{"compound": "calcium hexafluorotitanate", "space_group": "Fm3̄m", "method": "r2SCAN", "remark": "without LO-TO splitting", "highest Γ-point phonon frequency [cm⁻¹]": 654}
{"compound": "Na2RuBr6", "space_group": "Fm-3m", "method": "SevenNet-l3i5 (machine-learned potential)", "remark": "without LO-TO splitting", "highest Γ-point phonon frequency [cm⁻¹]": 233}
{"compound": "C₁₂H₁₈Cu₄I₄N₄", "space_group": "P1̄", "method": "HSE06", "calculated band gap [eV]": 3.8}
{"compound": "Ca2Au15Sn2", "space_group": "R-3m", "method": "r2SCAN", "reflectivity at 450 nm [%]": 52, "reflectivity at 550 nm [%]": 58, "reflectivity at 633 nm [%]": 67, "reflectivity at 650 nm [%]": 68}
{"compound": "SrZrGe₂O₇", "space_group": "C2", "system": "temp. 600 K", "method": "r2SCAN", "lattice thermal conductivity along the a axis [W m-1 K-1]": 1.8, "κL along b [W m-1 K-1]": 1.2, "κ_lat (c axis) [W m-1 K-1]": 1.8}
{"compound": "Nb₂SiTe₄", "space_group": "P2₁/c", "system": "F_Te, 4e (0.38, 0.52, 0.62), under optimal growth conditions for forming this defect", "method": "r2SCAN+rVV10 with HSE06 band edges", "energy of defect formation with the Fermi level at the gap centre [eV]": 2.40}
{"compound": "Sc₆FeSb₂", "space_group": "P6̄2m", "method": "r2SCAN", "largest site-resolved magnetic moment [μB]": 2.38, "Js [T]": 0.05, "modulus of the electron spin polarization P(EF) [%]": 56, "magnetic energy difference ΔE = E_other − EFM (lowest-energy other order) [meV per magnetic atom]": 6}
{"compound": "strontium bromide", "space_group": "Pnma", "system": "temp. 300 K", "method": "r2SCAN+rVV10", "phonon frequency at 50% of cumulative κ_lat (grain size 100 nm) [cm⁻¹]": 37, "phonon frequency at 90% of cumulative κ_lat (grain size 100 nm) [cm⁻¹]": 106}
{"compound": "Ti2MoPt", "space_group": "P4/mmm", "method": "PBEsol+DMFT", "maximum dynamically screened moment of a d shell in the paramagnetic state [μB]": 0.093, "largest unscreened (instantaneous) d-shell local moment [μB]": 1.737, "QP mass enhancement": 1.120}
{"compound": "non-crystalline Sb₄₅Te₅₅", "method": "r2SCAN with HSE06's shift", "remark": "a learned potential made the glass", "n (λ = 1550 nm)": 5.075}
{"compound": "CaSn₂F₉", "space_group": "P1", "method": "r2SCAN", "volume per atom [Å³ per atom]": 17}
{"compound": "Rb2BaNpS4", "space_group": "P2/m", "method": "r2SCAN+rVV10", "local magnetic moment on Np [μB]": 2.95}
{"compound": "Ca₅VN₅", "space_group": "Pbcm", "method": "r2SCAN", "band center of the strongest IR absorption [cm⁻¹]": 678, "maximum IR mode intensity [km/mol]": 2084, "total infrared absorption intensity [km/mol]": 12249, "max. polar LO freq. [cm⁻¹]": 820}
{"compound": "thorium nitride bromide", "space_group": "P4/nmm", "system": "Nb_Th", "method": "HSE06", "donor level (0/+1) above Ev [eV]": 1.71, "donor level (0/+1) below Ec [eV]": 1.92, "acceptor level (-1/0) above Ev [eV]": 3.29, "acceptor level (-1/0) below Ec [eV]": 0.34}
{"compound": "LaInS3", "space_group": "Pnma", "system": "electrons", "method": "HSE06 + SOC", "Seebeck coefficient S at T = 900 K and doping concentration 1e+18 cm⁻³ [μV/K]": -623, "Seebeck coefficient S at T = 900 K and doping concentration 1e+19 cm⁻³ [μV/K]": -425, "Seebeck coefficient S at T = 900 K and doping concentration 1e+20 cm⁻³ [μV/K]": -231, "Seebeck coefficient S at T = 900 K and doping concentration 1e+21 cm⁻³ [μV/K]": -61}
{"compound": "TiMoC", "space_group": "R3m", "system": "Nb_Mo (site 2 of 2), substitution level 1/8", "method": "PBEsol", "substitution energy E_sub [eV]": -0.2}
{"compound": "La₃FeInS₇", "space_group": "P6₃", "system": "(101̄0) face, outermost layer a half layer of Fe, subsurface S, S, S, La, LaS, InS, La, S, S, S, S, La, InS, LaS, La, S, S, S, 2 Fe and S, from the bulk band edges", "method": "HSE06", "surface ionisation energy [eV]": 5.9}
{"compound": "S_Si substitutional impurity at the NiSi₂(110)∥Si(110) interface", "system": "0.8 x 10^14 cm^-2", "method": "r2SCAN", "remark": "an idealized interface; this method failed its lab check", "dopant segregation energy (interface minus Si bulk) [eV]": -1.28, "ΔE_seg (NiSi₂ bulk → interface) [eV]": -1.14, "ΔSBH for electrons (doped − undoped) [eV]": -0.05}
{"compound": "LiLaO2", "space_group": "P4/nmm", "system": "on the lattice of LiYO2", "method": "HSE06", "calculated band gap [eV]": 2.1}
{"compound": "BaSr2In6O12", "space_group": "P-6", "system": "at 600 K", "method": "r2SCAN", "lattice thermal conductivity along the a axis [W m-1 K-1]": 2.0, "κL along b [W m-1 K-1]": 2.0, "κ_lat (c axis) [W m-1 K-1]": 3.9}
{"compound": "alpha-strontium metasilicate", "space_group": "C2/c", "system": "+0.8% (100) biaxial strain", "method": "rigid-ion Morse (force field)", "lowest ω_opt(Γ) (< 0 if imaginary) [cm⁻¹]": 64.02}
{"compound": "Sr₂Zn₂Al", "space_group": "Immm", "method": "r2SCAN", "ΔHf [eV per atom]": -0.3}
{"compound": "Cd₂GeSiAs₄", "space_group": "I4̄", "method": "r2SCAN", "lowest ω_opt(Γ) (< 0 if imaginary) [cm⁻¹]": 48.77}
{"compound": "C₇H₁₂Cl₆N₆O₆", "space_group": "C2", "method": "r2SCAN+rVV10", "distance to the convex hull [meV/atom]": 134, "cohesive energy [eV per atom]": 4.25, "density [g/cm^3]": 1.90}